First-principles data

TiMnAs₂ in P3̄m1 / DFT-r2SCAN / bulk elastic modulus: 90 GPa
ordered NaIn₀.₅Al₀.₅Te₂ in I4̄ / PET-OMat-S (machine-learned potential) (remark: doubtful: it relaxed to a cell whose proportions differ from the given one's by over 8%) / bulk elastic modulus: 21 GPa
TaMoGe₂Si₂ in C2/m / MACE-MPA-0 (machine-learned potential) / bulk elastic modulus: 177 GPa
Ag₂HgSnTe₄ in I4̄ / r2SCAN+rVV10 / bulk elastic modulus: 44 GPa
MnRhIrO₆ in P3̄1c / r2SCAN+U / bulk elastic modulus: 103 GPa
Ag₃PdF₇ in Cm / DFT-r2SCAN / bulk elastic modulus: 51 GPa
La₆Fe₉Al₅ in I4/mcm / DFT-r2SCAN / bulk elastic modulus: 60 GPa
BaMg₅P₄ in P3̄m1 / SevenNet-0+D3(BJ) (machine-learned potential) / bulk elastic modulus: 62 GPa
GaGeSe3 in P-31m / r2SCAN+rVV10 / bulk elastic modulus: 36 GPa
Cu₅Al in P6̄2m / DFT-r2SCAN / bulk elastic modulus: 155 GPa
bcc chromium / revPBE+D3 / bulk elastic modulus: 220 GPa [measured: bulk modulus 160 GPa (bcc)]
LaSnTe in P4/nmm / r2SCAN+rVV10 / bulk elastic modulus: 53 GPa
Sr₂CaHf₂Ta₂O₁₂ in P1 / DFT-r2SCAN / bulk elastic modulus: 165 GPa
Y2NiAuAl4 in Amm2 / DFT-r2SCAN / bulk elastic modulus: 97 GPa
Ta₆Mo₅Ir in Immm / DFT-r2SCAN / bulk elastic modulus: 251 GPa
Ti₃Nb₃Sb₂ in R32 / DFT-r2SCAN / bulk elastic modulus: 152 GPa
chalcopyrite cadmium germanium phosphide / r2SCAN+rVV10 / bulk elastic modulus: 77 GPa
Ca₂Ag₃AsO₆ in C2/m / DFT-r2SCAN / bulk elastic modulus: 106 GPa
BaGa2Sb in P4mm / HISS / bulk elastic modulus: 34 GPa
SrPdAg4 in F-43m / DFT-HSE06 / bulk elastic modulus: 68 GPa
Mg₂YIn₃ in Cmmm / MACE-MPA-0 (machine-learned potential) / bulk elastic modulus: 49 GPa
Ti₄Mo₃Rh in Pmmm / DFT-r2SCAN / bulk elastic modulus: 188 GPa
FePtSb₄ in P2₁/c / DFT-r2SCAN / bulk elastic modulus: 92 GPa
nickel (Ni) / DFT-r2SCAN / bulk elastic modulus: 219 GPa [measured: bulk modulus 177.3 GPa (fcc)]